monoclinic hafnia in P2₁/c, No. 14; HSE; cell volume (Z = 4): 136.2 Å³
aluminum arsenide; GFN1-xTB (tight binding); cell volume (Z = 4): 173.7 Å³; volume per atom: 21.71 Å³
rhombohedral CdMgSSe in R3m, No. 160; GGA-PBEsol; cell volume (hexagonal axes): 304.4 Å³; number of formula units Z: 3
trigonal OsCrKO₆ in P312, No. 149; PET-OMat-S (machine-learned potential); cell volume: 140.7 Å³; number of formula units Z: 1
orthorhombic InMgBa₂Ge₂ in Pmm2, No. 25; PET-MAD-S 1.6 (machine-learned potential); cell volume: 187.5 Å³; number of atoms in the cell: 6; volume per atom: 31.26 Å³
hexagonal BiAgCa in P6₃/mmc, No. 194; rev-vdW-DF2; cell volume: 166.0 Å³; number of formula units Z: 2
orthorhombic AlTa in Cmmm, No. 65; PET-OMAD-S (machine-learned potential) (remark: doubtful: it relaxed to a cell whose proportions differ from the given one's by over 8%); cell volume: 65.26 Å³; number of formula units Z: 2
Mo3S2Se4 in P-3m1; vdW-DF2; cell volume (Z = 1): 203.8 Å³
tetragonal AlCo₂Cr in I4/mmm, No. 139; HSE; cell volume: 91.79 Å³; number of formula units Z: 2
tetragonal UAsP in P4/nmm, No. 129; r2SCAN+rVV10; cell volume (Z = 2): 122.0 Å³
α-sodium aluminate in R3̄m, No. 166; GGA-PBE; cell volume (hexagonal axes): 117.1 Å³; number of formula units Z: 3
tetragonal Nb₅Ge₃; PET-OMAD-S (machine-learned potential); cell volume: 522.4 Å³; number of formula units Z: 4; volume per atom: 16.32 Å³